Simulation summary

With r²SCAN+rVV10, we obtain for orthorhombic As₂BiEuNa₃Sr₂ [Amm2] an energy above the convex hull of 34 meV per atom, an atomization energy per atom of 3.03 eV per atom, a volumetric mass density of 4.95 g/cc and an energy of formation including the spin-orbit interaction of -0.984 eV per atom.
Calculations on K2Tl3NpO6 [C2/m] with r2SCAN yield an energy above the convex hull of 59 meV per atom, an atomization energy per atom of 4.27 eV per atom, a volumetric mass density of 7.41 g/cc and an energy of formation including the spin-orbit interaction of -1.818 eV per atom.
Calculations on tetragonal BiMoNaO₈S [I4̄] with r2SCAN yield an energy above the convex hull of 15 meV per atom, an atomization energy per atom of 4.72 eV per atom, a volumetric mass density of 5.36 g/cc and an energy of formation including the spin-orbit interaction of -1.781 eV per atom.
Calculations on tetragonal rubidium sodium mercury fluoride (Rb₂NaHgF₆) [I4/m] with r2SCAN yield an energy above the convex hull of 0.0 meV per atom, an atomization energy per atom of 3.18 eV per atom, a volumetric mass density of 5.00 g/cc and an energy of formation including the spin-orbit interaction of -2.358 eV per atom.
With r2SCAN, we obtain for Na3MnOS3 [Cmc21] an energy above the convex hull of 129 meV per atom, an atomization energy per atom of 3.50 eV per atom and a volumetric mass density of 2.37 g/cc.
Calculations on triclinic C₃₄H₂₈S₂ [P1̄] with r²SCAN+rVV10 yield an energy above the convex hull of 151 meV per atom, an atomization energy per atom of 5.20 eV per atom and a volumetric mass density of 1.36 g/cc.
Calculations on cubic O₄SiV₂ [Fd3̄m] with r²SCAN+U yield an energy above the convex hull of 0.0 meV per atom and a volumetric mass density of 4.61 g/cc.
With r2SCAN, we obtain for rhombohedral sodium yttrium palladium oxide (Na₃Y₃PdO₈) [R3̄m] an energy above the convex hull of 68 meV per atom, an atomization energy per atom of 5.37 eV per atom and a volumetric mass density of 4.54 g/cc.
Calculations on RbPuSnBr6 [P1] with r²SCAN+rVV10 yield an energy above the convex hull of 37 meV per atom, an atomization energy per atom of 3.45 eV per atom, a volumetric mass density of 5.05 g/cc and an energy of formation including the spin-orbit interaction of -1.556 eV per atom.
With r2SCAN, we obtain for cubic barium copper tin oxide (Ba₄Cu₃SnO₉) [Pm3̄n] an energy above the convex hull of 35 meV per atom, an atomization energy per atom of 4.87 eV per atom, a volumetric mass density of 6.56 g/cc and an energy of formation including the spin-orbit interaction of -2.007 eV per atom.
Calculations on BiScO4 [P2/c] with r2SCAN yield an energy above the convex hull of 23 meV per atom, an atomization energy per atom of 5.08 eV per atom, a volumetric mass density of 6.97 g/cc and an energy of formation including the spin-orbit interaction of -2.059 eV per atom.
With r²SCAN+rVV10, we obtain for RbHgZnCl5 [C2/c] an energy above the convex hull of 19 meV per atom, an atomization energy per atom of 2.67 eV per atom, a volumetric mass density of 3.97 g/cc and an energy of formation including the spin-orbit interaction of -1.434 eV per atom.
With r2SCAN, we obtain for celestine (SrSO4) [Pnma] an energy above the convex hull of 0.0 meV per atom, an atomization energy per atom of 5.11 eV per atom and a volumetric mass density of 3.96 g/cc. Experiment gives SrSO4 (Pnma) a density of 3.9 g/cm³ (celestite, specific gravity of mineral).
Calculations on monoclinic SSc₂Se₂ [C2/m] with r2SCAN yield an energy above the convex hull of 68 meV per atom, an atomization energy per atom of 5.19 eV per atom and a volumetric mass density of 3.92 g/cc.
With r²SCAN+rVV10, we obtain for SnHSe2 [Pm] an energy above the convex hull of 130 meV per atom, an atomization energy per atom of 3.01 eV per atom, a volumetric mass density of 4.64 g/cc and an energy of formation including the spin-orbit interaction of -0.199 eV per atom.
Calculations on monoclinic potassium manganese uranium selenide (K₃MnU₂Se₆) [C2/m] with r²SCAN+rVV10 yield an energy above the convex hull of 17 meV per atom, an atomization energy per atom of 4.36 eV per atom, a volumetric mass density of 5.45 g/cc and an energy of formation including the spin-orbit interaction of -1.483 eV per atom.
Calculations on monoclinic BBiO₉Se₃ [P2₁/c] with r2SCAN yield an energy above the convex hull of 0.0 meV per atom, an atomization energy per atom of 4.19 eV per atom, a volumetric mass density of 5.26 g/cc and an energy of formation including the spin-orbit interaction of -1.181 eV per atom.
Calculations on hexagonal strontium aluminum oxide (SrAl₂O₄) [P6₁22] with r2SCAN yield an energy above the convex hull of 11 meV per atom, an atomization energy per atom of 6.22 eV per atom and a volumetric mass density of 3.56 g/cc.
With r2SCAN, we obtain for Gd2O3 [R-3c] an energy above the convex hull of 49 meV per atom, an atomization energy per atom of 6.99 eV per atom and a volumetric mass density of 7.87 g/cc. As measured, Gd2O3 (phase not stated) has a density of 7.41 g/cm³ (theoretical density).
With r2SCAN, we obtain for monoclinic O₁₁Te₄Tm₂ [C2/c] (remark: 4f levels left out) an energy above the convex hull of 0.0 meV per atom, a volumetric mass density of 7.08 g/cc and an energy of formation including the spin-orbit interaction of -2.007 eV per atom.
With r2SCAN, we obtain for tetragonal AsBaCdF [P4/nmm] an energy above the convex hull of 0.0 meV per atom, an atomization energy per atom of 3.81 eV per atom and a volumetric mass density of 6.08 g/cc.
Calculations on orthorhombic rubidium gold hydride (Rb₄AuH₃) [Pmmm] with r²SCAN+rVV10 yield an energy above the convex hull of 63 meV per atom, an atomization energy per atom of 1.98 eV per atom, a volumetric mass density of 3.65 g/cc and an energy of formation including the spin-orbit interaction of -0.195 eV per atom.
With r²SCAN+rVV10, we obtain for monoclinic C₈H₇BrO₂ [P2₁] an energy above the convex hull of 235 meV per atom, an atomization energy per atom of 4.95 eV per atom and a volumetric mass density of 1.94 g/cc.
Calculations on monoclinic thallium titanium sulfide (Tl₂TiS₃) [P2₁/m] with r²SCAN+rVV10 yield an energy above the convex hull of 2 meV per atom, an atomization energy per atom of 4.14 eV per atom, a volumetric mass density of 6.59 g/cc and an energy of formation including the spin-orbit interaction of -0.956 eV per atom.
Calculations on tetragonal ordered CdGe₀.₅Si₀.₅P₂ [I4̄] with r2SCAN yield an energy above the convex hull of 0.0 meV per atom, an atomization energy per atom of 3.26 eV per atom and a volumetric mass density of 4.27 g/cc.
Calculations on tetragonal beryllium indium aluminum selenide (BeInAlSe₄) [I4̄] with r2SCAN yield an energy above the convex hull of 4 meV per atom, an atomization energy per atom of 3.72 eV per atom and a volumetric mass density of 4.60 g/cc.
With r²SCAN+rVV10, we obtain for In4GaI5 [I4/m] an energy above the convex hull of 81 meV per atom, an atomization energy per atom of 2.51 eV per atom, a volumetric mass density of 4.91 g/cc and an energy of formation including the spin-orbit interaction of -0.404 eV per atom.
With r²SCAN+U+rVV10, we obtain for monoclinic I₁₂K₄OTi₄ [Cm] an energy above the convex hull of 32 meV per atom, a volumetric mass density of 4.15 g/cc and an energy of formation including the spin-orbit interaction of -1.378 eV per atom.
With r2SCAN, we obtain for monoclinic tridymite (O₂Si) [Cc] an energy above the convex hull of 7 meV per atom, an atomization energy per atom of 6.46 eV per atom and a volumetric mass density of 2.25 g/cc. When O2Si (amorphous, fused quartz fiber) is measured, the density is 2.2 g/cm³. When O2Si (cristobalite) is measured, the cohesive energy is 1845 kJ/mol.
With r2SCAN, we obtain for rhombohedral B₂Na₂O₆Pt [R3̄] an energy above the convex hull of 11 meV per atom, an atomization energy per atom of 5.32 eV per atom, a volumetric mass density of 5.30 g/cc and an energy of formation including the spin-orbit interaction of -1.944 eV per atom.
With r²SCAN+U+rVV10, we obtain for monoclinic sodium lead manganese bromide (NaPbMnBr₅) [C2/c] an energy above the convex hull of 93 meV per atom, a volumetric mass density of 4.20 g/cc and an energy of formation including the spin-orbit interaction of -1.188 eV per atom.
With r²SCAN+U+rVV10, we obtain for triclinic (H₃O)FeMo₂O₈·2H₂O [P1] an energy above the convex hull of 36 meV per atom and a volumetric mass density of 3.30 g/cc.